formula & symmetry & method & result \\
\hline
monoclinic AlBN2 & Pm & r²SCAN+rVV10 & unit cell volume (Z = 1) 37.71 Å³ \\
tetragonal Hf4MnCu & P4/mmm & r²SCAN & conventional cell volume 114.8 Å³; number of formula units Z 1 \\
antifluorite Na2Se & Fm-3m & RPBE & unit cell volume 341.5 Å³; number of atoms in the cell 12 \\
tetragonal Ni4ZnAl3 & P4/mmm & r²SCAN & cell volume V 93.55 Å³; number of formula units Z 1 \\
rhombohedral K3Mn2P2F & R-3m & r²SCAN & conventional cell volume (hexagonal axes, 24 atoms) 581.3 Å³; volume per atom 24.22 Å³ \\
tetragonal Zr2Ag & I4/mmm & r²SCAN & unit cell volume 127.8 Å³; number of atoms in the cell 6 \\
cubic MnFe11Ir4 & Pm-3m & r²SCAN & unit cell volume 205.7 Å³; number of formula units Z 1; volume per atom 12.86 Å³ \\
rhombohedral NbW & R-3m & SevenNet-l3i5 (machine-learned potential) & volume of the conventional unit cell (hexagonal axes, Z = 3) 104.1 Å³ \\
rock-salt KBr & Fm-3m & optB86b-vdW & cell volume (8 atoms) 282.2 Å³ \\
tetragonal Rb3Sb2 & P4/mbm & r²SCAN+rVV10 & unit cell volume 457.3 Å³; number of formula units Z 2 \\
triclinic C12H8Br2HgN4 & P-1 & r²SCAN+rVV10 & conventional cell volume 707.9 Å³; number of atoms in the cell 54 \\
B2 ScIr & Pm-3m & revPBE & conventional cell volume 34.18 Å³; number of atoms in the cell 2; volume per atom 17.09 Å³ \\
cubic BaSrAgBi & F-43m & BLYP & unit cell volume (Z = 4) 599.9 Å³; volume per atom 37.50 Å³ \\
rhombohedral AgLaO2 & R-3m & r²SCAN & cell volume V (hexagonal axes, Z = 3) 233.3 Å³ \\
Ba2CaB2O6 & C2/m & PET-OMAD-S (machine-learned potential) & volume of the conventional unit cell 298.7 Å³; number of formula units Z 2 \\
rhombohedral CaCdC2O6 & R-3 & PBEsol & volume of the conventional unit cell (hexagonal axes) 353.2 Å³; number of atoms in the cell 30; volume per atom 11.77 Å³ \\
TaGe2 & P6222 & PBE & volume of the conventional unit cell (Z = 3) 147.7 Å³ \\
orthorhombic AuScGeO5 & Pmma & r²SCAN & conventional cell volume (16 atoms) 234.7 Å³ \\
rhombohedral BaPbOS & R3m & MACE-MPA-0 (machine-learned potential) & volume of the conventional unit cell (hexagonal axes, Z = 3) 299.9 Å³ \\
monoclinic Bi2B8O15 & P2_1 & r²SCAN & conventional cell volume 602.5 Å³; number of atoms in the cell 50 \\
rhombohedral Ba2N & R-3m & vdW-DF-cx & cell volume V (hexagonal axes, 9 atoms) 299.2 Å³ \\
Ga2AlPAs2 & P3m1 & PW91 & cell volume V 136.2 Å³; number of atoms in the cell 6 \\
rhombohedral CoNiSi4 & R-3m & r²SCAN & cell volume V (hexagonal axes) 227.4 Å³; number of atoms in the cell 18 \\
AgPt7 & Fm-3m & PBEsol & unit cell volume (Z = 4) 483.6 Å³; volume per atom 15.11 Å³ \\